DFT results

When Cd1 Li2 Sn1 [No. 225] is calculated with r2SCAN meta-GGA, the superconducting Tc for a Coulomb pseudopotential of 0.10 is 3.8 K and the superconducting Tc for a Coulomb pseudopotential of 0.16 is 2.4 K.
We ran r2SCAN meta-GGA on In8 Ni1 Y2 [No. 123] and found that its superconducting Tc for a Coulomb pseudopotential of 0.10 is 0.30 K and its superconducting Tc for a Coulomb pseudopotential of 0.16 is 0.00 K.
When Ba1 Sn5 [No. 191] is calculated with PBEsol+SOC, the superconducting Tc for a Coulomb pseudopotential of 0.10 is 4.0 K and the superconducting Tc for a Coulomb pseudopotential of 0.16 is 2.4 K.
We ran r2SCAN meta-GGA on Al2 Ca3 Ge2 [No. 71] and found that its superconducting Tc for a Coulomb pseudopotential of 0.10 is 0.00 K and its superconducting Tc for a Coulomb pseudopotential of 0.16 is 0.00 K.
When Mo1 W3 [No. 225] is calculated with PBEsol+SOC, the superconducting Tc for a Coulomb pseudopotential of 0.10 is 0.00 K and the superconducting Tc for a Coulomb pseudopotential of 0.16 is 0.00 K.
When YScAu4 [P4/mmm] is calculated with PBEsol+SOC, the superconducting Tc for a Coulomb pseudopotential of 0.10 is 0.00 K and the superconducting Tc for a Coulomb pseudopotential of 0.16 is 0.00 K.
We ran r2SCAN meta-GGA on Ga1 Pt1 Th1 [No. 189] and found that its superconducting Tc for a Coulomb pseudopotential of 0.10 is 0.12 K and its superconducting Tc for a Coulomb pseudopotential of 0.16 is 0.00 K.
When S4 Sc5 Se1 [No. 166] is calculated with r2SCAN meta-GGA, the superconducting Tc for a Coulomb pseudopotential of 0.10 is 9.9 K and the superconducting Tc for a Coulomb pseudopotential of 0.16 is 6.1 K.
We ran r2SCAN meta-GGA on Ag2 Si2 Y1 [No. 139] and found that its superconducting Tc for a Coulomb pseudopotential of 0.10 is 0.00 K and its superconducting Tc for a Coulomb pseudopotential of 0.16 is 0.00 K.